Computed values

Q: What does r2SCAN give for PbPd3 (I4/mmm)?
A: The unit-cell volume (Z = 2) is 134.5 Å³.